DFT results

compound & space group & method & result \\
\hline
O7Si2V2 & Fd-3m & r2SCAN+U & 1D u_rms(V) at 0 K 0.043 Å; 1D u_rms(Si) at 0 K 0.037 Å; 1D u_rms(O) at 0 K 0.048 Å \\
LaPdTl & P-62m & DFT (r2SCAN) & 1D u_rms(La) at 0 K 0.039 Å; 1D u_rms(Pd) at 0 K 0.044 Å; 1D u_rms(Tl) at 0 K 0.036 Å \\
stillwellite-type AsBBaO5 & - & DFT (r2SCAN) & 1D u_rms(Ba) at 0 K 0.038 Å; 1D u_rms(B) at 0 K 0.052 Å; 1D u_rms(As) at 0 K 0.036 Å; 1D u_rms(O) at 0 K 0.062 Å \\
FeO6Sr2Ta & P2_1/c & r2SCAN+U & 1D u_rms(Sr) at 0 K 0.041 Å; 1D u_rms(Fe) at 0 K 0.037 Å; 1D u_rms(Ta) at 0 K 0.026 Å; 1D u_rms(O) at 0 K 0.059 Å \\
AlSnO(BO3) & Pnma & DFT (r2SCAN) & 1D u_rms(Al) at 0 K 0.043 Å; 1D u_rms(Sn) at 0 K 0.035 Å; 1D u_rms(B) at 0 K 0.051 Å; 1D u_rms(O) at 0 K 0.052 Å \\
AlCuS4Zn2 & I-42m & DFT (r2SCAN) & 1D u_rms(Cu) at 0 K 0.053 Å; 1D u_rms(Zn) at 0 K 0.047 Å; 1D u_rms(Al) at 0 K 0.051 Å; 1D u_rms(S) at 0 K 0.049 Å \\
Ba3CrO9Sn2 & C2/m & r2SCAN+U & 1D u_rms(Ba) at 0 K 0.034 Å; 1D u_rms(Cr) at 0 K 0.036 Å; 1D u_rms(Sn) at 0 K 0.028 Å; 1D u_rms(O) at 0 K 0.058 Å \\
Ba4Cu3O9Sc & Pm-3n & DFT (r2SCAN) & 1D u_rms(Ba) at 0 K 0.034 Å; 1D u_rms(Cu) at 0 K 0.038 Å; 1D u_rms(Sc) at 0 K 0.040 Å; 1D u_rms(O) at 0 K 0.060 Å \\
NaSr3NbO6 & R-3c & DFT (r2SCAN) & 1D u_rms(Na) at 0 K 0.061 Å; 1D u_rms(Sr) at 0 K 0.039 Å; 1D u_rms(Nb) at 0 K 0.032 Å; 1D u_rms(O) at 0 K 0.059 Å \\
AgAlCd2Te4 & I-42m & r2SCAN+rVV10 & 1D u_rms(Ag) at 0 K 0.054 Å; 1D u_rms(Cd) at 0 K 0.049 Å; 1D u_rms(Al) at 0 K 0.055 Å; 1D u_rms(Te) at 0 K 0.042 Å \\
B2BaS4 & P2_1/c & DFT (r2SCAN) & 1D u_rms(Ba) at 0 K 0.043 Å; 1D u_rms(B) at 0 K 0.059 Å; 1D u_rms(S) at 0 K 0.051 Å \\
AlGa2O6V & C2/c & r2SCAN+U & 1D u_rms(Ga) at 0 K 0.035 Å; 1D u_rms(Al) at 0 K 0.043 Å; 1D u_rms(V) at 0 K 0.037 Å; 1D u_rms(O) at 0 K 0.051 Å \\
MnNa5O4 & Pmn2_1 & r2SCAN+U & 1D u_rms(Na) at 0 K 0.065 Å; 1D u_rms(Mn) at 0 K 0.042 Å; 1D u_rms(O) at 0 K 0.062 Å \\
NiPS3 & C2/m & r2SCAN+rVV10 & 1D u_rms(Ni) at 0 K 0.047 Å; 1D u_rms(P) at 0 K 0.045 Å; 1D u_rms(S) at 0 K 0.051 Å \\
CdSSeZn & R3m & DFT (r2SCAN) & 1D u_rms(Cd) at 0 K 0.047 Å; 1D u_rms(Zn) at 0 K 0.050 Å; 1D u_rms(Se) at 0 K 0.045 Å; 1D u_rms(S) at 0 K 0.052 Å \\
BaIn2O10Si3 & P2_1/m & DFT (r2SCAN) & 1D u_rms(Ba) at 0 K 0.037 Å; 1D u_rms(In) at 0 K 0.033 Å; 1D u_rms(Si) at 0 K 0.040 Å; 1D u_rms(O) at 0 K 0.057 Å \\